- AgInO2(01-12) [R-3m] contacted by PtCoO2(0001) [R-3m]: r2SCAN+rVV10 with HSE06 band edges (remark: this method failed a lab check: a barrier's change between two metals on one substrate) electron barrier 0.0738 eV, hole barrier 1.54 eV
- monoclinic Sr2ZnSbAs [#11]: r2SCAN+rVV10 formation energy -1.0 eV per atom
- KBa3NpS6 [R-3c]: HSE06 calculated least direct gap 1.91 eV
- orthorhombic tricopper silicide [#65]: r2SCAN states at the Fermi level 0.27 per eV per atom
- orthorhombic Rb2MnS2 [#72]: r2SCAN+rVV10 elastic constant (C11) 39.9 GPa, elastic constant (C12) 22.6 GPa, elastic constant (C13) 18.7 GPa, elastic constant (C22) 50.2 GPa, elastic constant (C23) 10.3 GPa, elastic constant (C33) 60.0 GPa
- trigonal YbZn2P2 [#164]: r2SCAN (remark: may be too low, without LO-TO splitting) highest phonon frequency 336 cm-1
- SrBeAs2 [Fmm2]: r2SCAN reflectance (450 nm) 30 %, reflectance (550 nm) 36 %, reflectance (633 nm) 36 %, reflectance (650 nm) 36 %
- triclinic C22H10Br2F4 [#2]: r2SCAN+rVV10 energy above hull 241 meV/atom, cohesive energy 5.42 eV/atom, density 2.01 g/cm³
- jeppeite (potassium hexatitanate): r2SCAN calculated band gap 3.3 eV [measured: band gap = 3.5 eV (powder)]
- tetragonal Cs2PtI4 [#139]: r2SCAN+rVV10 energy above hull 72 meV/atom, cohesive energy 2.99 eV/atom, density 4.71 g/cm³, formation energy with spin-orbit coupling -1.038 eV/atom
- orthorhombic Sc2Rh5Te [#55]: r2SCAN permittivity at 633 nm (ε1) 5.1, permittivity at 633 nm (ε2) 31
- Sc2CoGaSe [P4/nmm]: r2SCAN resistivity times mean free path along worst axis 68.6 ×10⁻¹⁶ Ω m²
- monoclinic Rb6As2TeSe3S4 [#11]: HSE06 net magnetic moment 0.0 μB per atom
- Nb2Cr3Ga [R-3m]: r2SCAN elastic constant (C11) 352 GPa, elastic constant (C12) 194 GPa, elastic constant (C13) 126 GPa, elastic constant (C33) 392 GPa, elastic constant (C44) 98.8 GPa, elastic constant (C14) 7.6 GPa
- tetragonal ScMg5 [#123]: r2SCAN resistivity times mean free path along worst axis 16.1 ×10⁻¹⁶ Ω m², spin polarisation of current -7 %
- K4PdP2S8 [P-1], neutral S vacancy, site 2i at 0.22 0.53 0.82, S-rich: r2SCAN+rVV10 unrelaxed formation energy 1.74 eV, change of net moment 0.0 μB
- triclinic SrZnNi(PO4)2 [#2]: r2SCAN+U elastic constant (C45) 1.2 GPa, elastic constant (C46) 2.3 GPa, elastic constant (C56) 7.6 GPa
- HoIrIn [P-62m], (11-21) surface, ending in 2 Ir over 2 Ho: r2SCAN work function 3.8 eV
- LaCu2 on AlGaN2(10-10): r2SCAN with HSE06 band edges (remark: this method failed its lab check) electron barrier 2.02 eV, hole barrier 2.16 eV
- monoclinic BaIr4Se8 [#12]: r2SCAN elastic constant (C11) 138 GPa, elastic constant (C12) 70.8 GPa, elastic constant (C13) 68.8 GPa, elastic constant (C22) 198 GPa, elastic constant (C23) 56.0 GPa, elastic constant (C33) 161 GPa
- Ni2Pd6Te [I4/mmm]: r2SCAN density 10.69 g/cm³, energy above competing phases 50 meV/atom, cohesive energy 4.11 eV/atom, states at Fermi level 0.70 per eV per atom
- orthorhombic PdAg2S [#63]: r2SCAN density 8.44 g/cm³, energy above competing phases 40 meV/atom, cohesive energy 3.38 eV/atom, states at Fermi level 0.10 per eV per atom
- cubic Ca6BiO8 [#225]: r2SCAN interband ε2 (3 eV) 1.4, interband ε2 (5 eV) 1.1
- cubic FrK2As [#225]: r2SCAN (remark: doubtful) hole mass (harmonic mean over directions) 0.408 m_e